Computed values

| crystal | space group | system | functional | phonon thermal conductivity in the a direction inside one 100 nm grain [W m⁻¹ K⁻¹] | b-axis κ$_{ph}$ within one 100 nm crystallite [W m⁻¹ K⁻¹] | phonon thermal conductivity in the c direction inside one 100 nm grain [W m⁻¹ K⁻¹] |
|---|---|---|---|---|---|---|
| CuAl$_{2}$O$_{4}$ | Cm, no. 8 | evaluated at temperature T = 600 K | DFT-r2SCAN | 2.6 | 2.6 | 2.1 |
| perovskite LaRhO$_{3}$ | - | evaluated at temperature T = 300 K | DFT-r2SCAN | 4.5 | 4.1 | 4.3 |
| Na$_{2}$ZnSi$_{2}$O$_{6}$ | Fdd2, no. 43 | evaluated at temperature T = 600 K | DFT-r2SCAN | 1.7 | 1.3 | 1.6 |
| B6As | R-3m | at 600 K | DFT-r2SCAN | 20 | 20 | 20 |
| Gd2Mo3O12 | Pba2 | at 300 K | DFT-r2SCAN | 0.80 | 0.79 | 0.71 |
| WMoTe$_{3}$Se | P3m1, no. 156 | evaluated at temperature T = 300 K | r2SCAN+rVV10 | 14 | 14 | 0.33 |
| BiRuTe | P2$_{1}$/c, no. 14 | evaluated at temperature T = 600 K | DFT-r2SCAN | 3.1 | 3.3 | 3.2 |
| LaMoN$_{3}$ | R3c, no. 161 | evaluated at temperature T = 600 K | DFT-r2SCAN | 2.8 | 2.8 | 2.3 |
| LiEuP$_{4}$O$_{12}$ | C2/c, no. 15 | evaluated at temperature T = 600 K | DFT-r2SCAN | 1.5 | 1.5 | 1.2 |
| Na$_{2}$TeO$_{4}$ | Pbcn, no. 60 | evaluated at temperature T = 300 K | DFT-r2SCAN | 1.0 | 0.83 | 2.1 |
| VMo$_{3}$Se$_{8}$ | P$\bar{6}$m2, no. 187 | evaluated at temperature T = 600 K | r2SCAN+rVV10 | 13 | 13 | 0.35 |
| CdZnSe$_{2}$ | P3m1, no. 156 | evaluated at temperature T = 300 K | r2SCAN+rVV10 | 3.4 | 3.4 | 2.5 |
| BaVAs2O8 | P21/c | at 600 K | r2SCAN+U | 0.84 | 0.90 | 0.92 |
| AlGeO$_{3}$ | P$\bar{3}$1m, no. 162 | evaluated at temperature T = 300 K | DFT-r2SCAN | 21 | 21 | 8.0 |
| Rb2MnO3 | Cmcm | at 300 K | r2SCAN+U | 0.99 | 0.95 | 3.9 |
| MnAl$_{2}$Te$_{4}$ | I$\bar{4}$, no. 82 | evaluated at temperature T = 300 K | r2SCAN+rVV10 | 2.4 | 2.4 | 3.0 |
| YAlSe$_{3}$ | Cmc2$_{1}$, no. 36 | evaluated at temperature T = 300 K | r2SCAN+rVV10 | 4.5 | 0.38 | 2.3 |
| kotoite-type Cd$_{3}$(BO$_{3}$)$_{2}$ | - | evaluated at temperature T = 600 K | DFT-r2SCAN | 1.7 | 1.7 | 1.4 |
| Ba3SbBO3 | P63/mmc | at 600 K | r2SCAN+rVV10 | 0.96 | 0.96 | 0.81 |
| Ba$_{2}$Cu$_{7}$(AsO$_{4}$)$_{6}$ | P$\bar{1}$, no. 2 | evaluated at temperature T = 300 K | DFT-r2SCAN | 1.7 | 1.2 | 1.6 |
| BaCuP | P$\bar{6}$m2, no. 187 | evaluated at temperature T = 600 K | DFT-r2SCAN | 1.4 | 1.4 | 1.9 |
| CaPdF$_{6}$ | P$\bar{3}$1c, no. 163 | evaluated at temperature T = 300 K | DFT-r2SCAN | 1.3 | 1.3 | 2.4 |
| Y2ZrS5 | Pnma | at 600 K | DFT-r2SCAN | 1.2 | 1.6 | 1.6 |
| KPO$_{3}$NH$_{3}$ | P2$_{1}$/c, no. 14 | evaluated at temperature T = 300 K | DFT-r2SCAN | 1.9 | 1.2 | 1.4 |